First-principles data

DFT-r2SCAN predicts that NiRhAs in P4/nmm has a net magnetic moment per formula unit of 0.00 μB.